First-principles data

formula & symmetry & system & theory & remark & Seebeck coefficient (1e+18 cm⁻³ doping, 600 K) [μV K⁻¹] & Seebeck coefficient (1e+19 cm⁻³ doping, 600 K) [μV K⁻¹] & Seebeck coefficient (1e+20 cm⁻³ doping, 600 K) [μV K⁻¹] & Seebeck coefficient (1e+21 cm⁻³ doping, 600 K) [μV K⁻¹] \\
\hline
Pt1 Se2 & R3̄m & holes & r2SCAN + SOC & The undoped crystal's own electrons and holes change the coefficient by 10 μV/K or more up to 10¹⁹ per cm³ at 600 K and up to 10²⁰ at 900 K, and the second set's often at heavier doping and lower temperature too. Those values, of which some even have their sign reversed, hang on the gap, and on giving electrons and holes the same relaxation time. r2SCAN usually makes a gap too narrow. HSE06 gives these bands a gap of 0.76 eV & -142 & 352 & 274 & 99 \\